Task: estimate the rSCAN result for B2 TaRu [Pm-3m, No. 221].
Answer: volume of the unit cell 31.47 Å³ and number of atoms in the cell 2

Task: estimate the AM05+SOC result for Rb2CaMgBi2 [P-4m2, No. 115].
Answer: conventional cell volume 235.6 Å³ and number of atoms in the cell 6

Task: estimate the mBEEF result for Zr2PtNiSi2 [R3m, No. 160].
Answer: unit cell volume (hexagonal axes) 311.9 Å³ and number of formula units Z 3

Q: What does HSEsol give for Sc3Sn [Pm-3m]?
A: The volume of the conventional unit cell is 89.66 Å³ and the number of formula units Z is 1.